Simulation summary

monoclinic Ag2SiS3(10-1)/trigonal HfSe2(0001) was studied in r2SCAN+rVV10 with HSE06 band edges, where its valence-band edge of Ag2SiS3 above that of HfSe2 equals -0.25 eV and its conduction-band edge of Ag2SiS3 above that of HfSe2 equals 1.26 eV.
Within r2SCAN meta-GGA, La8CoRuIr2 intermetallic [P2/m] is found to have an EFG V_zz (Co) of -2.95 ×10²¹ V/m², an EFG asymmetry (Co) of 0.97, a Co quadrupolar coupling magnitude of 30.0 MHz, a highest Co NQR frequency of 5.78 MHz, an EFG V_zz (Ru) of 5.27 ×10²¹ V/m² and an EFG asymmetry (Ru) of 0.25.
P-type transport in lanthanum gold tin sulfide La3AuSnS7 [P63] was studied in r2SCAN + SOC, where its S at carrier concentration 1e+18 cm⁻³ and T = 600 K equals 667 uV/K, its S at carrier concentration 1e+19 cm⁻³ and T = 600 K equals 470 uV/K, its S at carrier concentration 1e+20 cm⁻³ and T = 600 K equals 278 uV/K and its S at carrier concentration 1e+21 cm⁻³ and T = 600 K equals 114 uV/K.
Within r2SCAN and r2SCAN+rVV10, Tl3VS4 [I-43m] (remark: signs depend on the cell's orientation) is found to have an ionic part of the EO coefficient r41 of -0.26 pm/V.
Within QSGW, the barium zirconium oxide Ba3Zr2O7 [I4/mmm] is found to have a calculated band gap E_g of 6.49 eV.
Within r2SCAN+rVV10, the thallium mercury protactinium selenide Tl3Hg2PaSe6 [C2/m] is found to have a volume per atom of 28.9 A^3/atom.
K3NbBr2Cl6 [C2/m] was studied in r2SCAN+rVV10, where its EFG V_zz (Nb) equals -2.24 ×10²¹ V/m², its EFG asymmetry (Nb) equals 0.60, its Nb quadrupolar coupling magnitude equals 17.3 MHz, its highest Nb NQR frequency equals 2.80 MHz, its EFG V_zz (Br) equals 3.87 ×10²¹ V/m² and its EFG asymmetry (Br) equals 0.05.
Na3MnSb2Se6 [C2/m] was studied in r2SCAN meta-GGA, where its nearest-neighbour Mn–Se distance equals 2.72 Å, its nearest-neighbour Sb–Se distance equals 2.83 Å and its nearest-neighbour Na–Se distance equals 2.99 Å.
Ba5Nb3O3F20 [P63/m] was studied in r2SCAN meta-GGA, where its μ_0M_s equals 0.024 T.
Within r2SCAN meta-GGA, the calcium cerium nitride Ca4CeN4 [C2/m] (temp. 600 K) is found to have a phonon frequency below which 50% of the heat is carried for a grain size of 100 nm of 79 1/cm and a phonon frequency below which 90% of the heat is carried for a grain size of 100 nm of 251 1/cm.
Within r2SCAN+rVV10, tetragonal MnF2(101)/tetragonal NiF2(100) is found to have a work of interfacial separation of 1.57 J/m2, a shortest nearest-neighbour distance across the interface of 2.00 Å and an interface dipole potential of -1.28 eV.
Within r2SCAN meta-GGA, HgZn(AsO4)(OH) [Pnma] is found to have a calculated band gap E_g of 2.13 eV.
Within r2SCAN meta-GGA, LiMg2Tl intermetallic [Fm-3m] is found to have an unscreened plasma frequency of 4.14 eV, an rms Fermi velocity ⟨v_F²⟩^(1/2) of 7.66 ×10⁵ m/s and a ρ_0λ product of 23.9 ×10⁻¹⁶ Ω m².
LaPuPd2As2O2 [P4mm] was studied in r2SCAN meta-GGA, where its magnitude of the Pu spin magnetic moment with spin-orbit coupling equals 4.12 μB.
An O-for-P substitution (OP) in gallium aluminum phosphide Ga3AlP4 [P-43m] (in the growth limit that most favours this defect) was studied in r2SCAN with HSE06 band edges, where its defect formation energy E^f for a mid-gap Fermi level equals 3.39 eV.
Within rev-vdW-DF2, monoclinic bismuth manganite [C2/c] is found to have a Mn spin moment of 3.40 μB. In experiments on BiMnO3 (monoclinic perovskite, C2), the ordered moment is 3.2 μB (for Mn, 20 K, neutron powder diffraction).